[N12] CdSc2S4 (P-42m, #111): electron effective mass = 0.45 m_e
[PET-OMAD-S+D3(BJ) (machine-learned potential)] BeSe (P4/nmm), +1% uniaxial strain along [100], other dimensions held: lowest optical phonon at the zone centre (negative if imaginary) = 134.4 cm⁻¹
[DFT-r2SCAN] La2Pt4AgZn3 (P-4m2): reflectance (450 nm) = 45 %, reflectance (550 nm) = 49 %, reflectance (633 nm) = 58 %, reflectance (650 nm) = 58 %
[DFT-r2SCAN] SrNb2CN2 (P63/mmc, #194): bulk modulus = 222 GPa
[r²SCAN with HSE06 band edges] orthorhombic lanthanum gallium oxide (Pnma, #62), F_O, Wyckoff position 8d at (0.23, 0.54, 0.73), chemical potential limit that minimizes the defect formation energy (remark: further charges may be stable): formation energy with Fermi level at valence band top (charge +1) = -2.58 eV, formation energy with Fermi level at valence band top (charge -1) = 8.17 eV
[r²SCAN+D4] GaSiO3 (P-31m, #162), sheared by +0.75% between the [0001] and [11-20] axes: calculated smallest direct gap = 4.667 eV
[r²SCAN+rVV10 with HSE06 band edges] triclinic HfZrO4(001) [baddeleyite (001)] grown on orthorhombic GdScO3(110) (remark: 4f levels left out): valence offset (film less substrate) = -0.530 eV, conduction offset (film less substrate) = -1.44 eV
[DFT-HSE06] Sn6SiO8 (F-43m, #216): electronic permittivity = 4.81, refractive index = 2.19, birefringence = 0.000, reflectance below the gap = 0.140, electronic polarisability = 37.1 Å³ per formula unit